PET-OMat-S (machine-learned potential) predicts that CsSeTeY (R3m) has a unit cell volume (hexagonal axes, Z = 3) of 437.0 Å³.

WC predicts that delafossite CuGaO2 (R-3m) has a unit cell volume (hexagonal axes, Z = 3) of 132.7 Å³.

MS2 gives CdOSc$_2$Zr (P4/mmm) a unit cell volume of 86.97 Å³, a number of atoms in the cell of 5 and a volume per atom of 17.39 Å³.

r²SCAN gives Ru2Rh (P63/mmc) a unit cell volume of 81.46 Å³ and a number of atoms in the cell of 6.

r²SCAN gives MnSe$_4$Tl$_2$ (I$\bar{4}$c2) a unit cell volume (28 atoms) of 966.0 Å³.

HISS gives Ag$_5$W (R32) a unit cell volume (hexagonal axes) of 306.9 Å³, a number of formula units Z of 3 and a volume per atom of 17.05 Å³.

optB86b-vdW predicts that TaTiW$_4$ (Cmmm) has a unit cell volume of 194.0 Å³ and a number of atoms in the cell of 12.

PBEsol gives Co$_4$Mn$_3$ (I4/mmm) a unit cell volume of 153.6 Å³ and a number of atoms in the cell of 14.

LDA predicts that ordered Hf$_{0.5}$Zr$_{0.5}$Se$_2$ (P$\bar{4}$m2) has a unit cell volume of 135.3 Å³, a number of atoms in the cell of 6 and a volume per atom of 22.56 Å³.

r²SCAN predicts that ClEu$_3$N$_2$ (P6$_3$/mmc) has a unit cell volume of 232.8 Å³ and a number of atoms in the cell of 12.

r2SCAN+rVV10 predicts that europium diselenide (I4/mcm) has a unit cell volume of 306.5 Å³, a number of atoms in the cell of 12 and a volume per atom of 25.54 Å³.

LDA gives FeSiZn$_2$ (Fm$\bar{3}$m) (remark: not the ground state; doubtful) a unit cell volume (Z = 4) of 196.1 Å³ and a volume per atom of 12.26 Å³.